Q: What does MS2 give for CaPbY4O8 [F-43m]?
A: The calculated E_g is 3.2 eV.

Task: estimate the DFT (r2SCAN) result for ZrNbSi2 [P4/mbm].
Answer: calculated E_g 0.0 eV

Q: What does DFT (r2SCAN) give for Ba3P4O13 [P1]?
A: The C44 is 24.0 GPa, the C55 is 23.8 GPa, the C66 is 35.5 GPa, the C14 is 5.5 GPa, the C15 is 0.1 GPa and the C16 is 2.6 GPa.

Q: What does DFT (r2SCAN) give for Dy2Ni12P7 [P-6]?
A: The width of the energy range where the principal components of Re ε differ in sign is 0.00 eV and the absorptive part ε_2 of the interband dielectric function averaged from 800 to 2500 nm is 42.